Simulation summary

When KSn3As3 (Pnma) is calculated with r²SCAN+rVV10, the quadrupole splitting of ¹¹⁹Sn is 1.12 mm/s.